First-principles data

formula	space group	functional	mean Bader basin volume (V) [Å³]	mean Bader basin volume (Co) [Å³]	mean Bader basin volume (Ga) [Å³]
V3Co3Ga2	Pn-3m, No. 224	r²SCAN	10.3	13.1	13.1